[the Bethe-Salpeter equation (on r2SCAN's bands)] Sr4HfTi3O12 (space group Cmmm): BSE binding energy of the lowest singlet exciton = 0.363 eV, energy of the lowest singlet exciton relative to the lowest triplet = 2.4 meV